Simulation summary

Hf4GaS8 (space group F-43m, no. 216) (in the Ti4GaS8 lattice) was studied in HSE06, where its bulk elastic modulus equals 123 GPa.
Within r2SCAN+rVV10, C9H10Br2O (space group P-1, no. 2) is found to have a bulk elastic modulus of 13 GPa.
Within vdW-DF3-opt1, MgCaTe2 (space group P4/mmm) is found to have a bulk elastic modulus of 45 GPa.
BaY2O4 (barium yttrium oxide) (space group Fd-3m, no. 227) was studied in r2SCAN, where its bulk elastic modulus equals 112 GPa.
Within PET-MAD-S 1.6 (machine-learned potential), BGa3P3Sb (space group P3m1, no. 156) is found to have a bulk elastic modulus of 79 GPa.
Within r2SCAN+U, Magnéli phase V6O11 is found to have a bulk elastic modulus of 198 GPa.
Within SOGGA11, LiSr2AgP2 (space group P-6m2) (on the lattice of LiBa2AgP2) is found to have a bulk elastic modulus of 29 GPa.
Within r2SCAN+U, SrCaCoF7 (space group Pnma, no. 62) is found to have a bulk elastic modulus of 68 GPa.